When CaF2 in Fm-3m is calculated with a fit to the RPA's screening (on r2SCAN's bands), the inverse range of the screening is 1.52 Å⁻¹.

We ran RPA+ on HSE06's orbitals on diffusion of interstitial hydrogen in zircon-type hafnium(IV) silicate (q=+1) (remark: this method missed its lab check) and found that its migration barrier (along [0 0 1]) is 0.46 eV.

When Y3As2Te in P-3m1 is calculated with r2SCAN+rVV10, the density is 5.81 g/cm³, the energy above competing phases is 1 meV/atom, the cohesive energy is 5.42 eV/atom and the states at Fermi level is 0.23 per eV per atom.

When amorphous Al55Ba35B10 oxide is calculated with r2SCAN+rVV10 (remark: a learned potential made the glass), the harmonic heat capacity (500 K) is 0.581 J/(g K) and the harmonic heat capacity (600 K) is 0.607 J/(g K).